AgNO3·H2O (C2, no. 5)
functional: r2SCAN, averaged at 300 K
direction-averaged hole mass: 3.90 m_0

3R-ZrCl2 (R3m), sheet, 1 layer
functional: PBE+D3(BJ)
ΔE_f: -1.78 eV atom⁻¹

HfZr2SiO8 (Amm2), on the lattice of HfZr2GeO8
functional: GGA-PBEsol
conduction-band effective mass: 0.73 m_0

ordered SnS0.5Se0.5 (Pmc21, no. 26), atomically thin sheet, 3-layer
functional: rev-vdW-DF2
cleavage energy: 0.48 J/m2